According to a learned potential, which relaxed it where DFT didn't, YIr3BeGe (P-6m2) has a MLFF-relaxed volume of 15.65 Å3/atom, a formation energy ΔEf predicted by a machine-learned interatomic potential (MLIP) for its own relaxed structure of -0.673 eV atom⁻¹ and a ML-predicted energy above hull at the ML-relaxed geometry of 92 meV/atom.
At the a learned potential, which relaxed it where DFT didn't level, monoclinic Fe5Pb2Na2O11 (Pm) shows a MLFF-relaxed volume of 13.35 Å3/atom, a formation energy ΔEf predicted by a machine-learned interatomic potential (MLIP) for its own relaxed structure of -1.459 eV atom⁻¹ and a ML-predicted energy above hull at the ML-relaxed geometry of 181 meV/atom.
According to the learned potential PET-MAD, at its own relaxed structure and not DFT's, Rb2Ge2SiS5 (C2) has a MLFF-relaxed volume of 30.15 Å3/atom, a formation energy ΔEf predicted by a machine-learned interatomic potential (MLIP) for its own relaxed structure of -0.799 eV atom⁻¹ and a ML-predicted energy above hull at the ML-relaxed geometry of 125 meV/atom.
According to a learned potential, which relaxed it where DFT didn't, rhombohedral Tl7Cs (R-3m) has a MLFF-relaxed volume of 32.30 Å3/atom, a formation energy ΔEf predicted by a machine-learned interatomic potential (MLIP) for its own relaxed structure of -0.016 eV atom⁻¹ and a ML-predicted energy above hull at the ML-relaxed geometry of 51 meV/atom.
At the a learned potential, which relaxed it where DFT didn't level, monoclinic RuCo2SrO6 (C2) shows a MLFF-relaxed volume of 12.43 Å3/atom, a formation energy ΔEf predicted by a machine-learned interatomic potential (MLIP) for its own relaxed structure of -1.639 eV atom⁻¹ and a ML-predicted energy above hull at the ML-relaxed geometry of 43 meV/atom.
At the a learned potential, which relaxed it where DFT didn't level, tetragonal Mn2P (P4/nmm) shows a MLFF-relaxed volume of 12.47 Å3/atom, a formation energy ΔEf predicted by a machine-learned interatomic potential (MLIP) for its own relaxed structure of -0.476 eV atom⁻¹ and a ML-predicted energy above hull at the ML-relaxed geometry of 62 meV/atom.
At the a learned potential, which relaxed it where DFT didn't level, tetragonal Mo2TaB2 (P4/mbm) shows a MLFF-relaxed volume of 11.70 Å3/atom, a formation energy ΔEf predicted by a machine-learned interatomic potential (MLIP) for its own relaxed structure of -0.473 eV atom⁻¹ and a ML-predicted energy above hull at the ML-relaxed geometry of 96 meV/atom.